Q: What does LDA give for Pd2Cu2InSn in I4mm?
A: The unit cell volume (12 atoms) is 190.6 Å³.

Task: estimate the r2SCAN+D4 result for Li$_{4}$C$_{24}$O$_{15}$N$_{4}$H$_{24}$Te in P1.
Answer: unit cell volume 712.1 Å³, number of atoms in the cell 72 and volume per atom 9.890 Å³

Task: estimate the LDA result for Ba$_{2}$SiO$_{4}$ in Fddd.
Answer: unit cell volume 930.0 Å³ and number of atoms in the cell 56

Q: What does rigid-ion Morse (force field) give for ZnMgO$_{2}$ in Imma?
A: The unit cell volume is 297.2 Å³ and the number of formula units Z is 8.

Q: What does LDA give for Sn$_{4}$VS$_{9}$Se in P3m1?
A: The unit cell volume (Z = 1) is 312.0 Å³.

Task: estimate the PBE result for Hf$_{2}$AlKO$_{6}$ in P4/mmm.
Answer: unit cell volume 134.8 Å³ and number of formula units Z 1

Task: estimate the optB86b-vdW result for CdGeO$_{3}$ ilmenite in R$\bar{3}$.
Answer: unit cell volume (hexagonal axes) 345.3 Å³ and number of formula units Z 6

Q: What does LDA give for BiSbV$_{2}$O$_{8}$ in P2?
A: The unit cell volume (12 atoms) is 173.6 Å³.